Calculated properties

formula; functional; remark; magnetic moment [μB/atom]
L12 CrCo3; r²SCAN; doubtful: the cells may be in different spin or electronic states, so their differences needn't come from the stated change; 1.4